[DFT (PBE)] BeSnAs₂ [R3m]: cell volume V (hexagonal axes) = 275.0 Å³, number of formula units Z = 3
[HSE06 hybrid DFT] Cd₄SeS₃ [P-43m]: cell volume V = 211.0 Å³, number of formula units Z = 1